DFT results

[DFT (PBEsol)] tetragonal WAl8 [I4/mmm]: DOS within ~0.2 eV of EF = 0.491 states/eV per atom
[r2SCAN meta-GGA] trigonal AgMgF6 [P-31c]: K0 = 45 GPa
[r2SCAN meta-GGA] rhombohedral Sc6WO12 [R-3]: shear modulus μ = 83 GPa, E = 217 GPa
[r²SCAN+rVV10] tetragonal GdScSb [P4/nmm]: interstitial electron count per f.u. = 0.05